DFT results

Q: What does r²SCAN give for a dimanganese arsenide(001) slab in P4/nmm, No. 129 (outermost layer Mn, subsurface As)?
A: The Δz of surface Mn (positive away from the slab center) is -0.17 Å.

Task: estimate the r²SCAN result for ScPdCuAu in I4̄m2, No. 119.
Answer: NN Pd–Au separation 2.81 Å and NN Sc–Cu separation 2.81 Å

Q: What does r2SCAN+rVV10 shifted to the HSE06 gap give for Pd2GeO6 in C2/m?
A: The refractive index at 589 nm at 40° to the c axis is 2.30, the refractive index along the b axis at 589 nm is 2.86 and the 589 nm refractive index along an indicatrix axis inclined at 47° to a is 2.97.

Q: What does r²SCAN give for BeSeO₃ in Pbca, No. 61?
A: The E_hull is 0.0 meV atom⁻¹, the cohesive energy of the solid is 4.60 eV atom⁻¹ and the theoretical density is 3.74 g/cm3.

Q: What does r2SCAN+U+rVV10 give for KNiInCl6 in P312?
A: The E_hull is 12 meV atom⁻¹ and the theoretical density is 2.94 g/cm3.

Q: What does HSE give for Sc₃ZnO in Pm3̄m, No. 221?
A: The bulk modulus is 107 GPa.

Task: estimate the HSE result for TmHfF7 in P21 (remark: 4f levels left out).
Answer: calculated lowest direct bandgap 9.20 eV, calculated band gap with SOC 9.10 eV and calculated lowest direct bandgap including spin-orbit interaction 9.12 eV

Q: What does r²SCAN give for MgMnZn₄ in F4̄3m, No. 216?
A: The n(Mn 3d) per atom summed over filled states is 5.7, the manganese 3d band centre (filled states only, Fermi level at zero) is -3.42 eV, the n(Zn 3d) per atom summed over filled states is 10 and the zinc 3d band centre (filled states only, Fermi level at zero) is -7.98 eV.

Q: What does r²SCAN give for CsLa₃F₁₀ in Fm3̄m, No. 225?
A: The shear modulus μ is 32.8 GPa, the Young's modulus E is 85.9 GPa, the Poisson ratio is 0.31, the theoretical density is 5.15 g/cm3, the bulk modulus B is 75.5 GPa and the elastic anisotropy index Aᵁ is 0.08.

Task: estimate the r2SCAN+rVV10 result for Pb₃O₄(110) [Pbam] on a WSe₂(0001) [P6₃/mmc] substrate.
Answer: interface separation energy 0.34 J/m², shortest interatomic distance across the interface 3.44 Å and interface dipole -0.01 eV

Task: estimate the r2SCAN+rVV10 with HSE06 band edges result for Cu(Cd) in stannite-type Cu₂CdSnTe₄.
Answer: acceptor ionization energy (0/-) 0.04 eV and (0/-) CTL below the CBM 0.67 eV

Task: estimate the r2SCAN+rVV10 result for C14H12F12I2N2 in P-1.
Answer: effective mass of holes in the b direction 3.3 m_e

Task: estimate the r²SCAN result for CsCl-type DyCd.
Answer: mean atomic volume 25.7 Å^3/atom

Task: estimate the r2SCAN+rVV10 with HSE06 band edges result for P63/mmc MgMoN2(0001) on Fddd Ag2SO4(001).
Answer: valence band offset ΔE_v (positive if lower in Ag₂SO₄) 2.08 eV and conduction band offset ΔE_c (positive if lower in Ag₂SO₄) 0.195 eV

Q: What does r²SCAN give for KNaIn₂As₂ in P2₁/m, No. 11 (superlattice with 2/2 periodicity)?
A: The E_form is -0.54 eV atom⁻¹.

Task: estimate the r²SCAN result for Zr₆NS in R32, No. 155.
Answer: average imaginary part of the interband relative permittivity (800–2500 nm) 36

Task: estimate the r²SCAN result for CdBeO₂ in P4/nmm, No. 129.
Answer: net magnetic moment μ 0.00 μB per atom

Q: What does EAM (force field) give for Pt₂CuAl in P2/m, No. 10 (-1% [001] uniaxial strain) (remark: doubtful: it relaxed to a cell whose proportions differ from the given one's by over 8%)?
A: The mean atomic volume is 14.0 Å^3/atom.

Task: estimate the r2SCAN with HSE06 band edges result for LaZn4 on β-Ga2O3(001) (remark: this method failed its lab check).
Answer: Φ_Bn 0.10 eV and Φ_Bp 4.09 eV

Q: What does r²SCAN give for Ca8CuAu2 in Cm?
A: The average Ca Bader charge is 1.07 e, the average Cu Bader charge is -2.57 e and the average Au Bader charge is -2.98 e.

Task: estimate the r²SCAN result for La₃Al₄Ge₂ in C2/m, No. 12.
Answer: elastic constant C46 -0.5 GPa

Task: estimate the r2SCAN, from the optical spectrum result for NbMo2Al in Cmmm.
Answer: conduction-electron plasma energy 1.44 eV

Task: estimate the r²SCAN result for La₃Cu₄P₄O₂ in I4/mmm, No. 139 (remark: without LO-TO splitting).
Answer: maximum zone-center phonon frequency (no LO-TO splitting) 442 1/cm

Q: What does r²SCAN give for NpPuO₆Br₂ in C2/m, No. 12?
A: The magnetic moment at the Np site is 0.18 μ_B and the magnetic moment at the Pu site is 1.59 μ_B.